{"formula": "Al5PdCoSr", "sg": "No. 44", "xc": "DFT (r2SCAN)", "average interband ε₂ between 800 and 2500 nm": 35}
{"formula": "PtPdRhRu", "sg": "No. 99", "xc": "DFT (r2SCAN)", "average interband ε₂ between 800 and 2500 nm": 113}
{"formula": "Ta2C", "sg": "Pnnm", "xc": "DFT (r2SCAN)", "average interband ε₂ between 800 and 2500 nm": 33}
{"formula": "InRu5Ti4", "sg": "No. 123", "xc": "DFT (r2SCAN)", "average interband ε₂ between 800 and 2500 nm": 13}
{"formula": "Bi2InTi5", "sg": "No. 140", "xc": "DFT (r2SCAN)", "average interband ε₂ between 800 and 2500 nm": 35}
{"formula": "Sn5Ni5Zr4Sc", "sg": "No. 160", "xc": "DFT (r2SCAN)", "average interband ε₂ between 800 and 2500 nm": 6.1}
{"formula": "Zn2V6C", "sg": "No. 189", "xc": "DFT (r2SCAN)", "average interband ε₂ between 800 and 2500 nm": 43}
{"formula": "W2Ta3", "sg": "No. 139", "xc": "DFT (r2SCAN)", "average interband ε₂ between 800 and 2500 nm": 25}
{"formula": "ZnPt9Sc2", "sg": "No. 123", "xc": "DFT (r2SCAN)", "average interband ε₂ between 800 and 2500 nm": 33}
{"formula": "Sc3RhGa5", "sg": "Amm2", "xc": "DFT (r2SCAN)", "average interband ε₂ between 800 and 2500 nm": 29}
{"formula": "Bi2GaSr", "sg": "No. 129", "xc": "r2SCAN+rVV10", "average interband ε₂ between 800 and 2500 nm": 9.7}
{"formula": "YZrSb", "sg": "P4/nmm", "xc": "r2SCAN+rVV10", "average interband ε₂ between 800 and 2500 nm": 23}
{"formula": "MgZrNi2", "sg": "P4/mmm", "xc": "DFT (r2SCAN)", "average interband ε₂ between 800 and 2500 nm": 22}
{"formula": "PdAgAu", "sg": "C2/m", "xc": "DFT (r2SCAN)", "average interband ε₂ between 800 and 2500 nm": 24}
{"formula": "Mg2NiSi2", "sg": "C2/m", "xc": "DFT (r2SCAN)", "average interband ε₂ between 800 and 2500 nm": 23}
{"formula": "AuAsTe", "sg": "No. 46", "xc": "r2SCAN+rVV10", "average interband ε₂ between 800 and 2500 nm": 23}
{"formula": "HfMoP", "sg": "P-62m", "xc": "DFT (r2SCAN)", "average interband ε₂ between 800 and 2500 nm": 20}
{"formula": "Pt6La5", "sg": "No. 65", "xc": "DFT (r2SCAN)", "average interband ε₂ between 800 and 2500 nm": 20}
{"formula": "Ga2Au3Ag4", "sg": "No. 12", "xc": "DFT (r2SCAN)", "average interband ε₂ between 800 and 2500 nm": 48}
{"formula": "BiAg4Pd3", "sg": "No. 139", "xc": "DFT (r2SCAN)", "average interband ε₂ between 800 and 2500 nm": 42}
{"formula": "ZnPtRhTi", "sg": "No. 119", "xc": "DFT (r2SCAN)", "average interband ε₂ between 800 and 2500 nm": 19}
{"formula": "Sn5TeSe5", "sg": "No. 12", "xc": "r2SCAN+rVV10", "average interband ε₂ between 800 and 2500 nm": 15}
{"formula": "Pt4SrB4", "sg": "No. 87", "xc": "DFT (r2SCAN)", "average interband ε₂ between 800 and 2500 nm": 34}
{"formula": "ordered Au2Ga0.5Al0.5", "sg": "No. 14", "xc": "DFT (r2SCAN)", "average interband ε₂ between 800 and 2500 nm": 36}
{"formula": "AgPd3Ba4", "sg": "No. 25", "xc": "DFT (r2SCAN)", "average interband ε₂ between 800 and 2500 nm": 16}
{"formula": "LaIr4In6", "sg": "I-42m", "xc": "DFT (r2SCAN)", "average interband ε₂ between 800 and 2500 nm": 36}
{"formula": "Cr5Ti", "sg": "No. 65", "xc": "DFT (r2SCAN)", "average interband ε₂ between 800 and 2500 nm": 19}
{"formula": "AuRh2Ta2", "sg": "No. 127", "xc": "DFT (r2SCAN)", "average interband ε₂ between 800 and 2500 nm": 37}
{"formula": "NbB", "sg": "No. 62", "xc": "DFT (r2SCAN)", "average interband ε₂ between 800 and 2500 nm": 35}
{"formula": "AlCo2Si2", "sg": "No. 164", "xc": "DFT (r2SCAN)", "average interband ε₂ between 800 and 2500 nm": 15}
{"formula": "Ti2IrZn", "sg": "P4/mmm", "xc": "DFT (r2SCAN)", "average interband ε₂ between 800 and 2500 nm": 29}
{"formula": "NiScB4", "sg": "No. 55", "xc": "DFT (r2SCAN)", "average interband ε₂ between 800 and 2500 nm": 30}